First-principles data

* Ni15PtAl4 [P4/mmm]: r2SCAN meta-GGA (remark: metallic, and in good metals electrons carry most of the heat) Pugh ratio (K/G) 2.08, longitudinal speed of sound 6.18 km s⁻¹, transverse acoustic velocity 3.34 km s⁻¹, average sound speed v_avg 3.73 km s⁻¹, Debye characteristic temperature 497 K, minimum phonon thermal conductivity 1.4 W m⁻¹ K⁻¹
* C12H13N3O [P-1]: r2SCAN+rVV10 calculated band-gap energy 3.1 eV
* hexagonal GeO2, Al substituting for Ge complexed with N substituting for O: HSE06 hybrid DFT (remark: Al_Ge–N_O(+2) has rearranged away from the named sites; the host may rearrange around Al_Ge–N_O(+2); another spin is within 0.1 eV) magnetic moment (q = +2) 0 μB
* Cs2Cd2Po2S [C2/m]: r2SCAN+rVV10 energy above the convex hull 4 meV per atom, cohesive energy 2.64 eV per atom, mass density 5.81 g/cc, E_form (SOC) -0.850 eV per atom